DFT results

Formula; Symmetry; Case; Method; Remark; Result
MgIn9Bi2 intermetallic; P4/mmm; -; DFT-r2SCAN; -; "average QTAIM atomic volume of Mg 9.1 Å³; average QTAIM atomic volume of In 27.8 Å³; average QTAIM atomic volume of Bi 32.9 Å³"
francium gold selenide FrAu3Se2; P-3m1; -; r2SCAN+rVV10; -; "convex hull distance ΔE_hull 0.0 meV/atom; density ρ 8.97 g/cm3; DFT+SOC formation energy -0.438 eV atom⁻¹"
hafnium zirconium nitride HfZrN2; R-3m; interstitial P atom; DFT-r2SCAN; with one N atom pushed out of its site; "binding energy of a single interstitial P atom -5.54 eV; volume occupied by a single inserted P atom 21.5 Å³"
La2Ag3Al5 intermetallic; P-4m2; -; DFT-r2SCAN; -; "imaginary part of the interband dielectric function at 0.5 eV 82; imaginary part of the interband dielectric function at 0.75 eV 54; imaginary part of the interband dielectric function at 1 eV 39; imaginary part of the interband dielectric function at 1.25 eV 33; imaginary part of the interband dielectric function at 1.5 eV 23; imaginary part of the interband dielectric function at 2 eV 26"
Pr3TaO7; Cmcm; -; DFT-r2SCAN; has imaginary modes; "optical dielectric constant 4.47; refractive index 2.11; Δn 0.019; electronic zero-frequency reflectivity R(0) 0.128; α_e 20.7 Å³ per formula unit; ω_LO,max 700 cm^-1"
TaNi7 intermetallic; Fm-3m; neutral Ni vacancy (next to 12 Ni), in the tantalum-rich limit, using a cell of 32 atoms; PET-OMat-S (machine-learned potential); -; E_f 1.56 eV
strontium lead chromium oxide SrPbCr2O8; P-3m1; -; DFT-r2SCAN; -; cell volume per atom 17.4 Å³/atom
barium gold phosphide BaAuP; I4_1md; -; PET-OMat-S (machine-learned potential); -; minimum optical phonon frequency ω_min at the Γ point (imaginary modes negative) 44.70 cm^-1